Computed values

tetragonal Li₂MnOS (#123)
functional: r²SCAN
net moment: 0.00 μB/atom

BaYFeO4 (Pnma)
functional: r²SCAN+U
energy of formation: -2.96 eV/atom

hexagonal ScZr₂N (#194)
functional: r²SCAN
energy of formation: -0.96 eV/atom

NbMoCSi (P3m1)
functional: GGA-PBEsol
remark: without LO-TO splitting
top optical phonon: 636 cm-1

orthorhombic CdSSe₄ (#31)
functional: GGA-PBE
hole mass (harmonic mean over directions): 0.684 m_e

tetragonal RbBF₄ (#137)
functional: HSE
computed least direct gap: 10.09 eV

tetradymite-type Sb2SeTe2 (R-3m), sheet, 1 layer
functional: HSEsol
surface electron affinity: 4.27 eV

Na2ZnSiS4 (Pc)
functional: GGA-PBEsol
density: 2.53 g/cm³

Si2GeSn (P3m1)
functional: GGA-PBE
density of states within about 0.2 eV of the Fermi level: 0.111 states/eV per atom

hexagonal diamond (C)
functional: DFT-LDA
lowest optical phonon at the zone centre (negative if imaginary): 537.6 cm⁻¹

KPtTl2 (R-3m)
functional: r²SCAN+rVV10
density: 8.99 g/cm³
energy above competing phases: 71 meV/atom
cohesive energy: 3.07 eV/atom
states at Fermi level: 0.32 per eV per atom

orthorhombic V₂MoO₈ (#31)
functional: HSE
computed least direct gap: 2.93 eV